DFT results

SrMgIn3 in I-4m2 | r²SCAN | E_above_hull: 0.0 meV per atom | cohesion energy: 2.58 eV atom⁻¹ | total DOS at the Fermi energy: 0.23 per eV per atom | bare Sommerfeld coefficient: 2.75 mJ/(mol K²) | mass per unit volume: 5.43 g/cm³
Y6Si2Te3S in C2/m | r2SCAN+rVV10 | E_above_hull: 19 meV per atom | cohesion energy: 5.41 eV atom⁻¹ | total DOS at the Fermi energy: 0.33 per eV per atom | bare Sommerfeld coefficient: 9.4 mJ/(mol K²) | mass per unit volume: 5.27 g/cm³ | formation energy per atom including spin-orbit coupling: -1.549 eV atom⁻¹
TiCo2Ni6 in C2/m | r²SCAN | E_above_hull: 110 meV per atom | cohesion energy: 4.78 eV atom⁻¹ | total DOS at the Fermi energy: 0.99 per eV per atom | bare Sommerfeld coefficient: 21.06 mJ/(mol K²) | mass per unit volume: 8.63 g/cm³
Y3MgRh2 in P4/mmm | r²SCAN | E_above_hull: 47 meV per atom | cohesion energy: 4.78 eV atom⁻¹ | total DOS at the Fermi energy: 0.56 per eV per atom | bare Sommerfeld coefficient: 7.98 mJ/(mol K²) | mass per unit volume: 6.08 g/cm³
Ba2Sr5Sb3O2 in I4/mmm | r2SCAN+rVV10 | E_above_hull: 32 meV per atom | cohesion energy: 4.21 eV atom⁻¹ | total DOS at the Fermi energy: 0.40 per eV per atom | bare Sommerfeld coefficient: 11.4 mJ/(mol K²) | mass per unit volume: 5.09 g/cm³ | formation energy per atom including spin-orbit coupling: -1.858 eV atom⁻¹
YPdAg in Cmcm | r²SCAN | E_above_hull: 0.0 meV per atom | cohesion energy: 4.34 eV atom⁻¹ | total DOS at the Fermi energy: 0.49 per eV per atom | bare Sommerfeld coefficient: 3.45 mJ/(mol K²) | mass per unit volume: 8.22 g/cm³
Y2Ti4Zn3N3 in C2/c | r²SCAN | E_above_hull: 15 meV per atom | cohesion energy: 5.01 eV atom⁻¹ | total DOS at the Fermi energy: 0.39 per eV per atom | bare Sommerfeld coefficient: 10.9 mJ/(mol K²) | mass per unit volume: 5.85 g/cm³
CaBiO3 in R-3 | r²SCAN | E_above_hull: 74 meV per atom | cohesion energy: 4.52 eV atom⁻¹ | total DOS at the Fermi energy: 0.14 per eV per atom | bare Sommerfeld coefficient: 1.60 mJ/(mol K²) | mass per unit volume: 6.54 g/cm³ | formation energy per atom including spin-orbit coupling: -1.845 eV atom⁻¹
MnNi2Pt8 in C2/m | r²SCAN | E_above_hull: 39 meV per atom | cohesion energy: 5.49 eV atom⁻¹ | total DOS at the Fermi energy: 0.80 per eV per atom | bare Sommerfeld coefficient: 20.7 mJ/(mol K²) | mass per unit volume: 18.05 g/cm³ | formation energy per atom including spin-orbit coupling: -0.205 eV atom⁻¹
Fe2Rh3Pd2 in Cmmm | r²SCAN | E_above_hull: 108 meV per atom | cohesion energy: 4.88 eV atom⁻¹ | total DOS at the Fermi energy: 0.93 per eV per atom | bare Sommerfeld coefficient: 15.33 mJ/(mol K²) | mass per unit volume: 10.73 g/cm³
Y6Au2S in P2_1/c | r²SCAN | E_above_hull: 27 meV per atom | cohesion energy: 4.79 eV atom⁻¹ | total DOS at the Fermi energy: 0.77 per eV per atom | bare Sommerfeld coefficient: 16.29 mJ/(mol K²) | mass per unit volume: 6.50 g/cm³ | formation energy per atom including spin-orbit coupling: -0.980 eV atom⁻¹
Ba3In2Ge3 in Cmcm | r²SCAN | E_above_hull: 52 meV per atom | cohesion energy: 3.43 eV atom⁻¹ | total DOS at the Fermi energy: 0.18 per eV per atom | bare Sommerfeld coefficient: 3.36 mJ/(mol K²) | mass per unit volume: 5.75 g/cm³
VMo5Al2 in P-4m2 | r²SCAN | E_above_hull: 0.0 meV per atom | cohesion energy: 5.27 eV atom⁻¹ | total DOS at the Fermi energy: 0.30 per eV per atom | bare Sommerfeld coefficient: 5.68 mJ/(mol K²) | mass per unit volume: 8.16 g/cm³
Ni2Sn in P6_3/mmc | r²SCAN | E_above_hull: 84 meV per atom | cohesion energy: 4.28 eV atom⁻¹ | total DOS at the Fermi energy: 0.60 per eV per atom | bare Sommerfeld coefficient: 4.26 mJ/(mol K²) | mass per unit volume: 9.61 g/cm³ | formation energy per atom including spin-orbit coupling: -0.093 eV atom⁻¹
TbCo3Ga2 in P6/mmm | r²SCAN | E_above_hull: 72 meV per atom | total DOS at the Fermi energy: 0.57 per eV per atom | bare Sommerfeld coefficient: 8.04 mJ/(mol K²) | mass per unit volume: 8.90 g/cm³ | total mag. moment w/o 4f contribution: 0.00 μB per formula unit
YSc4Ag5 in P4/mmm | r²SCAN | E_above_hull: 6 meV per atom | cohesion energy: 3.73 eV atom⁻¹ | total DOS at the Fermi energy: 0.66 per eV per atom | bare Sommerfeld coefficient: 15.7 mJ/(mol K²) | mass per unit volume: 6.49 g/cm³